Computed values

According to r2SCANh, Ca₇ZnGe₁₆O₄₀ in Cm has a unit cell volume of 1364 Å³ and a number of atoms in the cell of 128.
According to PET-OMat-S (machine-learned potential), TiCoAl₂ in R3̄m has a cell volume V (hexagonal axes) of 174.1 Å³ and a number of atoms in the cell of 12.
At the DFT-PBE level, Mo6Fe11B5 in C2/m shows a volume of the conventional unit cell (44 atoms) of 483.6 Å³ and a volume per atom of 10.99 Å³.
At the GFN1-xTB (tight binding) level, GaN (gallium mononitride) shows a unit cell volume of 51.83 Å³ and a number of formula units Z of 2.
According to DFT-HSE06, MoWO₄ in P4/mmm has a volume of the conventional unit cell of 59.11 Å³, a number of formula units Z of 1 and a volume per atom of 9.851 Å³.
At the DFT-r2SCAN level, ZrTiNi in Cmcm shows a unit-cell volume of 394.3 Å³, a number of atoms in the cell of 24 and a volume per atom of 16.43 Å³.
At the DFT-r2SCAN level, ThTa2O7 in C2/m shows a unit cell volume (Z = 4) of 500.0 Å³.
At the DFT-r2SCAN level, Lu₈Sc₇In₄HfN₂₀ in R3m shows a cell volume (hexagonal axes, 120 atoms) of 1488 Å³.
At the DFT-r2SCAN level, Nb5Tl in Cmmm shows a unit cell volume (Z = 2) of 223.4 Å³ and a volume per atom of 18.62 Å³.
According to DFT-r2SCAN, ZrNiRh₂ in P4/mmm has a volume of the unit cell (4 atoms) of 58.12 Å³.
According to r2SCAN-L, La₃InS in Pm3̄m has a volume of the unit cell of 166.4 Å³ and a number of atoms in the cell of 5.
According to DFT-r2SCAN, Ba₂AuCu₂ in R3̄m has a conventional cell volume (hexagonal axes) of 494.2 Å³, a number of atoms in the cell of 15 and a volume per atom of 32.95 Å³.
According to DFT-r2SCAN, CaPdCuP2 in I-4m2 has a volume of the unit cell (10 atoms) of 160.5 Å³.
At the PET-MAD-S 1.6 (machine-learned potential) level, CdGa₂SnAs₄ in I4̄2m shows a unit cell volume (16 atoms) of 408.5 Å³.
According to r2SCAN+D4, KAg11V4O16 in Pbca has a conventional cell volume (Z = 4) of 1800 Å³.
According to optPBE-vdW, ZrTaSnTe₆ in Cm has a unit cell volume of 576.8 Å³, a number of atoms in the cell of 18 and a volume per atom of 32.04 Å³.
According to DFT-r2SCAN, K₂Ca₂Si₂O₇ in P6₃/mmc has a cell volume V (Z = 2) of 398.8 Å³.
At the DFT-r2SCAN level, Pb₅ZnS₅Te in Cm shows a cell volume V (24 atoms) of 670.5 Å³ and a volume per atom of 27.94 Å³.
According to DFT-r2SCAN, GdHfN₂ in R3̄m has a cell volume V (hexagonal axes) of 158.0 Å³, a number of atoms in the cell of 12 and a volume per atom of 13.17 Å³.
At the PET-OMAD-S (machine-learned potential) level, Cd₄ZnHgSe₂Te₄ in P3m1 shows a unit cell volume (Z = 1) of 374.7 Å³.
According to DFT-PBEsol, YScN2 in P4/mmm has a volume of the conventional unit cell of 51.52 Å³ and a number of formula units Z of 1.
At the DFT-HSE06 level, Cs₂AuBr in Cmcm shows a cell volume (16 atoms) of 747.6 Å³ and a volume per atom of 46.73 Å³.
At the DFT-r2SCAN level, ZrIr₂In₇ in I4/mmm shows a unit-cell volume of 434.4 Å³ and a number of atoms in the cell of 20.
At the DFT-r2SCAN level, NaCu(SO₄)F in C2/c shows a cell volume (Z = 4) of 372.8 Å³ and a volume per atom of 11.65 Å³.